Calculated properties

Compound, Space group, Functional, Remark, Result
tetragonal Al1 Co1 Ga4, No. 140, r2SCAN meta-GGA, -, net moment 0.00 μB/formula unit
monoclinic Cr1 Ta1 Te4, No. 10, LDA (VWN), another spin order may be lower, total moment μ_tot 2.45 μB per formula unit
orthorhombic aluminum antimonide, No. 55, r2SCAN+rVV10, -, total magnetic moment per formula unit 0.00 μB
cubic Ta2 Zr1, No. 227, r2SCAN meta-GGA, -, net moment per formula unit 0.9 μB
tetragonal Ag1 Ti1 Zr1, No. 107, r2SCAN meta-GGA, -, net moment per formula unit 0.00 μB
Th3Be2Ge3H, P-62m, r2SCAN meta-GGA, -, total spin moment per formula unit 0.00 μB
FePdPb4, I422, DFT (PBE), another spin order may be lower, magnetic moment 2.37 μB/formula unit
orthorhombic Ga2 H1 Mg2, No. 38, r2SCAN meta-GGA, -, total magnetic moment 0.00 μB/formula unit
Ca3Fe2Si3O12, Ia-3d, r2SCANh, in its own antiferromagnetic order, net moment 0.00 μB/formula unit
tetragonal Co2 Ir1 Ti3, No. 123, r2SCAN meta-GGA, -, total spin moment 2.58 μB per formula unit
D019 Mn3Ge, -, AM05, -, total spin moment 8.89 μB per formula unit
tetragonal Bi2 K2 W13 Zr2, No. 129, r2SCAN+rVV10, -, net moment 0.00 μB/formula unit
CaAg2CrF7, Ima2, PBE+U, another spin order may be lower, magnetic moment per formula unit 3.00 μB
cubic Co4 Nb1 W1, No. 216, vdW-DF2, -, net moment 1.02 μB/formula unit
cubic F6 Fe1 K3, No. 225, r2SCAN+U, the magnetic order is undecided, total spin moment 0.00 μB per formula unit
triclinic O14 P4 Ti1 V1, No. 1, PBE+U, another spin order may be lower, net magnetic moment 1.0 μB per formula unit